First-principles data

r²SCAN run on rhombohedral NiIr (R-3m, rhombohedral) finished: unit-cell volume (hexagonal axes, 6 atoms) = 76.38 Å³
r2SCAN+rVV10 run on monoclinic ClF (P2_1/c, monoclinic) finished: unit-cell volume (8 atoms) = 146.5 Å³
r2SCAN+rVV10 run on orthorhombic Sr5Sn2As6 (Pbam, orthorhombic) finished: unit-cell volume = 747.8 Å³, number of atoms in the cell = 26
r²SCAN run on monoclinic K3Pr2PmO6 (C2/m, monoclinic) finished: unit-cell volume (24 atoms) = 429.8 Å³, volume per atom = 17.91 Å³
PBE+D3(BJ) run on Janus PtSSe finished: unit-cell volume = 55.10 Å³, number of atoms in the cell = 3
r²SCAN run on tetragonal Cs2PbSnBrCl5 (I4mm, tetragonal) finished: unit-cell volume (20 atoms) = 726.2 Å³
r²SCAN run on Fe3Ni2 (R-3m) finished: unit-cell volume (hexagonal axes, 15 atoms) = 171.2 Å³
r2SCAN+U run on monoclinic LiV2O5 (Cm, monoclinic) finished: unit-cell volume = 357.1 Å³, number of formula units Z = 4